Computed values

In(110)/Nb₄N₅(100) junction, fit 4 | r²SCAN+rVV10 | separation work: 1.33 J/m2 | minimum distance across the interface d_min: 2.39 angstrom | work function difference (In minus Nb₄N₅): 0.898 eV
Ag₃Sn(100)/LaInO₃(110) junction | r²SCAN+rVV10 (remark: this method failed a lab check: work of separation) | separation work: 0.838 J/m2
interface between K(110) and Pt₂Si(112) | r²SCAN+rVV10 | ideal work of separation (W_sep): 1.60 J/m2 | work of adhesion Wad (at most 2γ_metal): 0.26 J/m2 | Young contact angle θY: 0 deg | equilibrium interface separation deq: 2.25 angstrom
α-W(110)/SrIn₂P₂(0001) junction | r²SCAN+rVV10 (remark: this method failed a lab check: work of separation) | separation work: 2.44 J/m2
hexagonal CdSe(11-20)/Ba₂HfS₄(110) junction | r²SCAN+rVV10 | separation work: 0.47 J/m2 | minimum distance across the interface d_min: 2.68 angstrom | interface dipole Δ: 1.08 eV
Fm-3m CoSi2(110) on Cmcm NaAlF4(010) | r²SCAN+rVV10 (remark: this method failed a lab check: work of separation) | separation work: 0.350 J/m2
interface between Au(001) and VB(111) | r²SCAN+rVV10 | ideal work of separation (W_sep): 3.00 J/m2 | work of adhesion Wad (at most 2γ_metal): 2.79 J/m2 | Young contact angle θY: 0 deg | equilibrium interface separation deq: 1.78 angstrom
Mo₂GaC(0001)/Si₃Ge(112) [diamond structure (110)] junction | r²SCAN+rVV10 (remark: this method failed a lab check: work of separation) | separation work: 4.22 J/m2